When Cs4Hg3Br10 in I4/mmm is calculated with r2SCAN+rVV10, the interband onset is 1.00 eV, the sunlight absorbed by an opaque piece is 85 %, the daylight through a 10 nm film is 82 %, the width of hyperbolic range is 0.00 eV and the mean interband ε2 from 800 to 2500 nm is 0.85.
When MnRhS4 in P2_1/c is calculated with r²SCAN, the interband onset is 0.65 eV, the sunlight absorbed by an opaque piece is 51 %, the daylight through a 10 nm film is 26 %, the width of hyperbolic range is 0.00 eV and the mean interband ε2 from 800 to 2500 nm is 12.